Computed values

1. nickel(II) aluminate [No. 141], Fe_{Al}, 1/8 substitution: r²SCAN (remark: doubtful: it includes the strain energy of another functional's geometry) substitution energy 3.6 eV
2. silicon(IV) oxide [No. 19], Au_{Si} (site 2 of 2), 1/16 substitution: PET-OMat-S (machine-learned potential) substitution energy 11.1 eV
3. In3O4 [No. 141], Sn_{In} (4-fold site), 1/12 substitution: PET-MAD-S 1.6 (machine-learned potential) substitution energy 0.5 eV
4. fergusonite yttrium orthotantalate [No. 15], substitutional vanadium on the tantalum site, 1/4 substitution: MS-B86bl substitution energy 1.8 eV